DFT results

Cs₂KCoF₆ (001) surface (Immm), half a plane of Cs termination above F, from the bulk band edges by r2SCAN+U → surface ionization energy 5.8 eV
Sc5Rh4Al (P4/mmm) by r2SCAN → interband ε2 (3 eV) 9.0, interband ε2 (5 eV) 12
C₁₈H₁₂ClN₂O₂Rh (P1̄) by HSE06 → calculated band gap 2.7 eV
Ag₆Ga (C2/m) by PBEsol (remark: without LO-TO splitting) → highest zone-center phonon 167 cm⁻¹